Calculated properties

rhombohedral Sc-Co-Ni-Ga compound ScCoNi2Ga4 (R-3m); r²SCAN; spontaneous magnetization 0.14 T; spin polarization of the density of states at the Fermi level 24 %
anti-CdI2-type dititanium monoxide (P-3m1); PBEsol; calculated E_g 0.00 eV
TiPtGa (P63/mmc); r²SCAN; Ga quadrupolar coupling constant C_Q (absolute value) 41.6 MHz; highest Ga NQR frequency 20.8 MHz
orthorhombic GdPS (001) surface (Pnma), top layer S, then S and Gd; r²SCAN; surface formation energy 0.53 J/m2
cubic LaZn(110)/B2 NdHg(110); r2SCAN+rVV10; work of interfacial separation 1.99 J/m2; closest atomic contact across the interface 3.23 angstrom; contact potential difference -0.250 eV
monoclinic SrCF (C2/m), substitutional O impurity at the F site, at the chemical potential limit most favorable to the defect; r2SCAN with HSE06 band edges; formation energy at the VBM for charge state +1 -0.78 eV; formation energy at the VBM for charge state -1 4.75 eV
hexagonal Y-Mg-Cu-Zn compound Y3Mg3CuZn2 (P-62m); r²SCAN; intraband plasma frequency 3.60 eV; rms electron group velocity at E_F 3.78 ×10⁵ m/s; ρ_0λ product 15.1 ×10⁻¹⁶ Ω m²; minimum plasma frequency 2.85 eV; largest intraband plasma frequency 4.76 eV; product of resistivity and electron mean free path along the most favourable axis 8.79 ×10⁻¹⁶ Ω m²
trigonal strontium aluminum titanium oxide (Sr3AlTi2O9) (P-3m1); HSE06; magnitude of the largest O magnetic moment within atomic spheres 0.13 Bohr magnetons